Computed values

At the DFT-PBEsol level, Ge₃SnS₂Te₂ (P4/mmm) shows a unit cell volume of 193.5 Å³ and a number of atoms in the cell of 8.
At the r2SCAN+SOC level, HfTiCN (Pmm2) shows a volume of the conventional unit cell (Z = 1) of 45.44 Å³.
At the DFT-PBEsol level, SnPb₃S₄ (C2/m) shows a cell volume of 402.1 Å³, a number of formula units Z of 2 and a volume per atom of 25.13 Å³.
At the r2SCAN+D3(BJ)-ATM level, AlF₃ (Pm3̄m) shows a unit-cell volume of 46.31 Å³, a number of formula units Z of 1 and a volume per atom of 11.58 Å³.
According to DFT-r2SCAN, Ti₃Na₂O₇ (P2₁/m) has a conventional cell volume (Z = 2) of 289.0 Å³.
According to DFT-r2SCAN, PdCs₇P₂ (Cmcm) has a volume of the conventional unit cell (40 atoms) of 3027 Å³.
At the DFT-r2SCAN level, SnHgNb₄Ti₂ (Pmmm) shows a unit cell volume (8 atoms) of 145.8 Å³ and a volume per atom of 18.23 Å³.
At the OFR2 level, Fe₆GeSi (P4/mmm) shows a volume of the unit cell of 87.44 Å³ and a number of formula units Z of 1.